DFT results

According to r2SCAN+rVV10, Ag3IrI2Cl6 [C2/m] has a partial DOS of Ag 4d states at EF per eV and Ag atom of 0.53, a partial DOS of Ir 5d states at EF per eV and Ir atom of 1.59, a partial DOS of I 5p states at EF per eV and I atom of 1.25 and a partial DOS of Cl 3p states at EF per eV and Cl atom of 0.42.
According to r²SCAN, Co₅ZnAl₂B₂ [P4/mbm] has a partial DOS of Co 3d states at EF per eV and Co atom of 0.39, a partial DOS of Zn 3d states at EF per eV and Zn atom of 0.018, a partial DOS of Al 3p states at EF per eV and Al atom of 0.089 and a partial DOS of B 2p states at EF per eV and B atom of 0.12.
At the r²SCAN level, Rh4Pd [Immm] shows a partial DOS of Rh 4d states at EF per eV and Rh atom of 1.41 and a partial DOS of Pd 4d states at EF per eV and Pd atom of 0.99.
According to r²SCAN, Au₆Zn₂Ga [C2/m] has a partial DOS of Au 5d states at EF per eV and Au atom of 0.086, a partial DOS of Zn 3d states at EF per eV and Zn atom of 0.006, a partial DOS of Ga 4s states at EF per eV and Ga atom of 0.14 and a partial DOS of Ga 4p states at EF per eV and Ga atom of 0.37.